First-principles data

Within hybrid DFT (HSE06), NbIrIn in P-62m, no. 189 (remark: doubtful: it includes the strain energy of another functional's geometry) is found to have a formation energy from the elements of -0.41 eV atom⁻¹.

Within DFT (LDA), ordered Ba<sub>0.75</sub>Ca<sub>0.25</sub>Se in P4/mmm, no. 123 (remark: doubtful: it includes the strain energy of another functional's geometry) is found to have a formation energy from the elements of -2.02 eV atom⁻¹.

Bi2CrPaO6 in P1 was studied in r2SCAN+U, where its formation energy from the elements equals -2.18 eV atom⁻¹.

Within RPA@PBEsol, TiMo<sub>2</sub>Mn in F-43m, no. 216 (remark: doubtful: it includes the strain energy of another functional's geometry) is found to have a formation energy from the elements of -0.12 eV atom⁻¹.

MgCoGa2 in I4/mmm was studied in r2SCAN+rVV10, where its formation energy from the elements equals -0.05 eV atom⁻¹.

Within DFT (r2SCAN), Y<sub>2</sub>RhZn<sub>6</sub> in P-3m1, no. 164 is found to have a formation energy from the elements of -0.44 eV atom⁻¹.

NaLa<sub>2</sub>O<sub>3</sub>H in Immm, no. 71 was studied in r2SCAN+rVV10 (remark: doubtful: it includes the strain energy of another functional's geometry), where its formation energy from the elements equals -2.61 eV atom⁻¹.

In<sub>2</sub>Sn<sub>2</sub>O<sub>5</sub> in P-3m1, no. 164 was studied in r2SCAN+rVV10, where its formation energy from the elements equals -1.30 eV atom⁻¹.

Na6Au2Ga in R-3m was studied in DFT (r2SCAN), where its formation energy from the elements equals -0.21 eV atom⁻¹.

GeSn3S7Te in P3m1 was studied in SOGGA (remark: doubtful: it includes the strain energy of another functional's geometry), where its formation energy from the elements equals -0.32 eV atom⁻¹.

Within hybrid DFT (HSE06), PtAg2CuAl4 in P3m1 (remark: doubtful: it includes the strain energy of another functional's geometry) is found to have a formation energy from the elements of -0.37 eV atom⁻¹.

FeCu<sub>2</sub>Al<sub>4</sub> in I4/mmm, no. 139 was studied in DFT-PBEsol, where its formation energy from the elements equals -0.26 eV atom⁻¹.

Within DFT (r2SCAN), SnAs<sub>2</sub>O<sub>7</sub> in P6<sub>3</sub>/m, no. 176 is found to have a formation energy from the elements of -1.46 eV atom⁻¹.

Within r2SCAN+rVV10, In<sub>4</sub>N<sub>2</sub>AsSb in Pmm2, no. 25 is found to have a formation energy from the elements of 0.06 eV atom⁻¹.

Within SevenNet-0 (machine-learned potential), AlGa<sub>3</sub>N<sub>3</sub>As in Cm, no. 8 is found to have a formation energy from the elements of -0.28 eV atom⁻¹.

Ba2CuTaNb2O10 in P4/mmm was studied in DFT (r2SCAN), where its formation energy from the elements equals -2.88 eV atom⁻¹.